DFT results

Sc2NF2 (P-3m1, No. 164) by phonons alone in PBEsol, at 300 K -> electron MFP at 300 K 7.7 nm
LiSi (lithium monosilicide) (P4/mmm, No. 123) by phonons alone in PBEsol, at 300 K -> electron MFP at 300 K 13.7 nm